DFT results

Compound	Space group	Theory	Result
BiOF	Pbcm	r2SCAN	unit-cell volume 176.9 Å³; number of atoms in the cell 12
Ti2Mn3Al	Cmmm, No. 65	PBEsol	unit-cell volume (12 atoms) 153.1 Å³
Sc2Nb2Fe2SiGe3	Cm	PET-MAD-S 1.6 (machine-learned potential)	unit-cell volume 316.3 Å³; number of atoms in the cell 20
MgRuAs	P-62m, No. 189	PBEsol	unit-cell volume 138.5 Å³; number of formula units Z 3; volume per atom 15.39 Å³
Mg2Pt	C2/c	mBEEF	unit-cell volume (12 atoms) 197.6 Å³
SrCuGe	I41md	PBEsol	unit-cell volume 266.8 Å³; number of atoms in the cell 12; volume per atom 22.24 Å³
Mg2GaSbN4	Pmn21	HSE06	unit-cell volume (16 atoms) 204.5 Å³
K2Ca(CO3)2	R-3m, No. 166	vdW-DF-cx	unit-cell volume (hexagonal axes) 450.8 Å³; number of formula units Z 3; volume per atom 13.66 Å³
Ir2RhZn	Pmm2, No. 25	r2SCAN+SOC	unit-cell volume 55.68 Å³; number of formula units Z 1
BaSe3	P4/mbm, No. 127	PET-OMat-S+D3(BJ) (machine-learned potential)	unit-cell volume 214.7 Å³; number of atoms in the cell 8
Y3CuSnS7	P63	PBEsol	unit-cell volume (Z = 2) 490.9 Å³; volume per atom 20.45 Å³
SrCaNF	F-43m, No. 216	r2SCAN	unit-cell volume (Z = 16) 1086 Å³
Ga2AlPAs2	Imm2, No. 44	PBE	unit-cell volume 272.6 Å³; number of formula units Z 2
BeTiN2	P-6m2, No. 187	LDA	unit-cell volume 42.72 Å³; number of atoms in the cell 4
GaSi2Se	P-3m1, No. 164	r2SCAN+rVV10	unit-cell volume (8 atoms) 179.3 Å³
SrAs2O6	P-31m	HSE06	unit-cell volume 111.6 Å³; number of atoms in the cell 9; volume per atom 12.40 Å³
Ga4Se3S	P3m1, No. 156	r2SCAN+D4	unit-cell volume 190.6 Å³; number of formula units Z 1
LaIrGe	P213	r2SCAN	unit-cell volume (Z = 4) 275.6 Å³
Ti4AgZn	P4/mmm, No. 123	r2SCAN	unit-cell volume 99.46 Å³; number of formula units Z 1
PbZrO3	Amm2	CHGNet 0.3.0+D3(BJ) (machine-learned potential)	unit-cell volume (10 atoms) 149.7 Å³
Ga5AlP6	P31m, No. 157	LDA	unit-cell volume (Z = 1) 237.1 Å³
K2NiF4-type Ca2GeO4	-	CHGNet 0.3.0 (machine-learned potential)	unit-cell volume (14 atoms) 169.6 Å³
Ba2PbO2(SO4)	Cmc21, No. 36	r2SCAN	unit-cell volume (Z = 4) 776.0 Å³; volume per atom 19.40 Å³
RuPtPd4Si6	I-42m	LDA	unit-cell volume (24 atoms) 369.5 Å³